{"formula": "AcCuNb2O7", "sg": "I-4m2, #119", "xc": "DFT (r2SCAN)", "unit-cell volume [Å³]": 296.6, "number of formula units Z": 2}
{"formula": "MgCdTe2", "sg": "I-42d, #122", "xc": "PET-OMAD-S+D3(BJ) (machine-learned potential)", "unit-cell volume [Å³]": 520.1, "number of atoms in the cell": 16, "volume per atom [Å³]": 32.51}
{"formula": "BiO(IO3)", "sg": "Pca2_1, #29", "xc": "DFT (r2SCAN)", "unit-cell volume [Å³]": 361.0, "number of atoms in the cell": 24, "volume per atom [Å³]": 15.04}
{"formula": "ZrNbO4F", "sg": "P2221", "xc": "DFT (r2SCAN)", "unit-cell volume [Å³]": 186.6, "number of atoms in the cell": 14}
{"formula": "Co3Si7", "sg": "Im-3m, #229", "xc": "DFT (r2SCAN)", "unit-cell volume (Z = 4) [Å³]": 494.8}
{"formula": "HfZrPtS6", "sg": "P3m1, #156", "xc": "rev-vdW-DF2", "unit-cell volume (9 atoms) [Å³]": 188.6}
{"formula": "B27 FeB", "xc": "CHGNet 0.3.0 (machine-learned potential)", "unit-cell volume (Z = 4) [Å³]": 63.95, "volume per atom [Å³]": 7.994}
{"formula": "Ga2Al2B3P7", "sg": "Imm2, #44", "xc": "hybrid DFT (HSE06)", "unit-cell volume [Å³]": 455.6, "number of formula units Z": 2}
{"formula": "zinc-blende GaN", "sg": "F-43m", "xc": "PET-OMat-S+D3(BJ) (machine-learned potential)", "unit-cell volume (Z = 4) [Å³]": 92.09, "volume per atom [Å³]": 11.51}
{"formula": "Ca4HfAs4", "sg": "C2/m, #12", "xc": "DFT (r2SCAN)", "unit-cell volume (36 atoms) [Å³]": 934.6}
{"formula": "LiZnPO4", "sg": "Cc, #9", "xc": "PBE0", "unit-cell volume (Z = 32) [Å³]": 2719}
{"formula": "VRh", "sg": "P4/mmm", "xc": "DFT (LDA)", "unit-cell volume [Å³]": 25.83, "number of formula units Z": 1}
{"formula": "HfTi2Pt4Sb4", "sg": "Ama2", "xc": "PET-OMat-S (machine-learned potential)", "unit-cell volume (Z = 4) [Å³]": 979.6, "volume per atom [Å³]": 22.26}
{"formula": "In2B2Al3Sb7", "sg": "R3m, #160", "xc": "PET-OMat-S (machine-learned potential)", "unit-cell volume (hexagonal axes) [Å³]": 1191, "number of atoms in the cell": 42, "volume per atom [Å³]": 28.35}
{"formula": "Pd5Bi2", "sg": "I-42d, #122", "xc": "DFT (r2SCAN)", "unit-cell volume [Å³]": 549.4, "number of formula units Z": 4}
{"formula": "MgGa5O8", "sg": "F-43m, #216", "xc": "DFT (r2SCAN)", "unit-cell volume (56 atoms) [Å³]": 596.1}
{"formula": "AlB4P5", "sg": "R3m", "xc": "DFT-PBEsol", "unit-cell volume (hexagonal axes) [Å³]": 390.8, "number of atoms in the cell": 30}
{"formula": "NiInO3", "sg": "R3, #146", "xc": "r2SCAN+U", "unit-cell volume (hexagonal axes, 30 atoms) [Å³]": 318.9}
{"formula": "Ir2O3F", "sg": "P-1, #2", "xc": "DFT (r2SCAN)", "unit-cell volume (Z = 2) [Å³]": 137.4}
{"formula": "Te", "sg": "Pm-3m, #221", "xc": "DFT-PBE", "unit-cell volume (1 atom) [Å³]": 32.67}
{"formula": "Tl2InNpO6", "sg": "Fm-3m, #225", "xc": "DFT (r2SCAN)", "unit-cell volume (Z = 4) [Å³]": 600.4, "volume per atom [Å³]": 15.01}
{"formula": "CeCo2As2", "sg": "I4/mmm", "xc": "DFT (r2SCAN)", "unit-cell volume [Å³]": 165.8, "number of atoms in the cell": 10}
{"formula": "LiCu2PdCl6", "sg": "P1, #1", "xc": "DFT (r2SCAN)", "unit-cell volume [Å³]": 214.2, "number of atoms in the cell": 10, "volume per atom [Å³]": 21.42}
{"formula": "Cu6Sn5O16", "sg": "P-1", "xc": "r2SCAN+rVV10", "unit-cell volume (Z = 1) [Å³]": 301.1}
{"formula": "U2Ta", "sg": "I4/mmm", "xc": "hybrid DFT (HSE06)", "unit-cell volume (Z = 2) [Å³]": 116.9}
{"formula": "Ag5Ga4", "sg": "I4/mmm, #139", "xc": "PET-OMAD-S (machine-learned potential)", "unit-cell volume [Å³]": 297.1, "number of formula units Z": 2}
{"formula": "anatase (TiO2)", "xc": "DFT (r2SCAN)", "unit-cell volume [Å³]": 137.5, "number of atoms in the cell": 12}
{"formula": "Nb3B4", "sg": "Immm, #71", "xc": "DFT (r2SCAN)", "unit-cell volume [Å³]": 146.4, "number of atoms in the cell": 14}
{"formula": "Y8ReSi7O28", "sg": "P1", "xc": "DFT (r2SCAN)", "unit-cell volume [Å³]": 576.4, "number of atoms in the cell": 44, "volume per atom [Å³]": 13.10}
{"formula": "SrAl2SnO6", "sg": "P4/mmm, #123", "xc": "DFT (r2SCAN)", "unit-cell volume (10 atoms) [Å³]": 102.2}
{"formula": "LiTa3O8", "sg": "C2/c, #15", "xc": "hybrid DFT (HSE06)", "unit-cell volume [Å³]": 551.5, "number of atoms in the cell": 48, "volume per atom [Å³]": 11.49}
{"formula": "Cu4Zn", "sg": "I4/m, #87", "xc": "DFT (r2SCAN)", "unit-cell volume [Å³]": 118.1, "number of formula units Z": 2, "volume per atom [Å³]": 11.81}